Simulation summary

Ca<sub>2</sub>Pt<sub>3</sub>CuAl<sub>4</sub> in P-4m2 | DFT (r2SCAN) (remark: metallic, and in good metals electrons carry most of the heat) | B/G: 4.68 | longitudinal sound velocity v<sub>L</sub>: 4.25 km s⁻¹ | v<sub>t</sub>: 1.73 km s⁻¹ | Debye velocity: 1.96 km s⁻¹ | characteristic Debye temperature Θ: 221 K | minimum lattice contribution to the thermal conductivity: 0.61 W m⁻¹ K⁻¹
AmIF in P4/nmm | r2SCAN+rVV10 | B/G: 1.60 | longitudinal sound velocity v<sub>L</sub>: 2.36 km s⁻¹ | v<sub>t</sub>: 1.38 km s⁻¹ | Debye velocity: 1.53 km s⁻¹ | characteristic Debye temperature Θ: 155 K | minimum lattice contribution to the thermal conductivity: 0.33 W m⁻¹ K⁻¹
Mg<sub>2</sub>Pd<sub>4</sub>Ag<sub>3</sub> in C2/m | DFT (r2SCAN) (remark: metallic, and in good metals electrons carry most of the heat) | B/G: 3.02 | longitudinal sound velocity v<sub>L</sub>: 4.36 km s⁻¹ | v<sub>t</sub>: 2.09 km s⁻¹ | Debye velocity: 2.35 km s⁻¹ | characteristic Debye temperature Θ: 278 K | minimum lattice contribution to the thermal conductivity: 0.75 W m⁻¹ K⁻¹
CaNi<sub>2</sub>O<sub>4</sub> in Pbcm | r2SCAN+U | B/G: 1.75 | longitudinal sound velocity v<sub>L</sub>: 7.05 km s⁻¹ | v<sub>t</sub>: 4.01 km s⁻¹ | Debye velocity: 4.46 km s⁻¹ | characteristic Debye temperature Θ: 615 K | minimum lattice contribution to the thermal conductivity: 1.8 W m⁻¹ K⁻¹